Simulation summary

Crystal & Space group & Theory & Result \\
\hline
BaAl(BO$_3$)F$_2$ (BABF) & P$\bar{6}$2c & r²SCAN & average vibrational frequency of the barium atoms 96 cm-1; average vibrational frequency of the aluminum atoms 464 cm-1; average vibrational frequency of the boron atoms 915 cm-1; average vibrational frequency of the oxygen atoms 530 cm-1; average vibrational frequency of the fluorine atoms 280 cm-1 \\
Bi$_4$Au$_3$Nd$_3$ & I$\bar{4}$3d & r2SCAN+rVV10 & average vibrational frequency of the neodymium atoms 95 cm-1; average vibrational frequency of the gold atoms 84 cm-1; average vibrational frequency of the bismuth atoms 88 cm-1 \\